DFT results

r²SCAN+rVV10 predicts that AgNdSb2 in P4/nmm has a maximum plasma frequency over all directions of 5.51 eV and a ħω_p,max − ħω_p,min of 3.78 eV. r²SCAN+rVV10 predicts that La3Sb5Zr in P6_3/mcm has a maximum plasma frequency over all directions of 4.64 eV and a ħω_p,max − ħω_p,min of 2.87 eV. r²SCAN+rVV10 predicts that AuCaSi in P6_3/mmc has a maximum plasma frequency over all directions of 5.82 eV and a ħω_p,max − ħω_p,min of 2.24 eV. r²SCAN+rVV10 gives TlTe in I4/mcm a maximum plasma frequency over all directions of 3.51 eV and a ħω_p,max − ħω_p,min of 2.28 eV. r²SCAN+rVV10 gives Sr2PtGaGe2 in P3m1 a maximum plasma frequency over all directions of 4.12 eV and a ħω_p,max − ħω_p,min of 3.20 eV. r²SCAN+rVV10 predicts that Li4PdPt3 in P-6m2 has a maximum plasma frequency over all directions of 8.12 eV and a ħω_p,max − ħω_p,min of 4.60 eV. r²SCAN+rVV10 predicts that Al5H5Li4Mg2 in R-3m has a maximum plasma frequency over all directions of 6.05 eV and a ħω_p,max − ħω_p,min of 5.44 eV. r²SCAN+rVV10 gives Ga4TeTi2 in P4/nmm a maximum plasma frequency over all directions of 4.16 eV and a ħω_p,max − ħω_p,min of 1.99 eV. r²SCAN+rVV10 predicts that CaSiZn in P6_3/mmc has a maximum plasma frequency over all directions of 1.68 eV and a ħω_p,max − ħω_p,min of 0.42 eV. r²SCAN+rVV10 gives Al3Ba3Ga2 in P6_3/mmc a maximum plasma frequency over all directions of 2.73 eV and a ħω_p,max − ħω_p,min of 0.34 eV. r²SCAN+rVV10 gives As3Cs2Mo3 in P-6m2 a maximum plasma frequency over all directions of 2.47 eV. r²SCAN+rVV10 gives Ca7Ga4Zn4 in P-43m a maximum plasma frequency over all directions of 0.90 eV and a ħω_p,max − ħω_p,min of 0.00 eV. DFT (r2SCAN) gives O6PbSc2Zr2 in I4/mmm a maximum plasma frequency over all directions of 4.96 eV, a square root of the Fermi-surface average of v_F² of 10.69 10⁵ m/s, a ρλ of 35.0 10⁻¹⁶ Ω m², a ρ0λ along the optimal transport axis of 23.3 10⁻¹⁶ Ω m² and a net transport spin polarization along the majority-spin direction of 0.0 %. r²SCAN+rVV10 predicts that CaInN in P4/nmm has a maximum plasma frequency over all directions of 5.81 eV and a ħω_p,max − ħω_p,min of 4.43 eV. r²SCAN+rVV10 predicts that Lu5Ni2Sb in I4/mcm has a maximum plasma frequency over all directions of 2.34 eV and an intermediate plasma frequency ωp normalized to the smallest ωp of 1.0. r²SCAN+rVV10 predicts that Nb4Pd in Fmmm has a maximum plasma frequency over all directions of 7.39 eV and a ħω_p,max − ħω_p,min of 2.53 eV. r²SCAN+rVV10 gives Li2PdPt in P-6m2 a maximum plasma frequency over all directions of 7.84 eV and a ħω_p,max − ħω_p,min of 4.42 eV. r²SCAN+rVV10 gives RaMo3Te3 in P63/m a maximum plasma frequency over all directions of 3.85 eV and a ħω_p,max − ħω_p,min of 3.19 eV. r²SCAN+rVV10 gives Al3CoTe in P4/nmm a maximum plasma frequency over all directions of 4.09 eV and a ħω_p,max − ħω_p,min of 2.74 eV. r²SCAN+rVV10 gives B2InTi2 in P-6m2 a maximum plasma frequency over all directions of 4.26 eV and a ħω_p,max − ħω_p,min of 2.09 eV.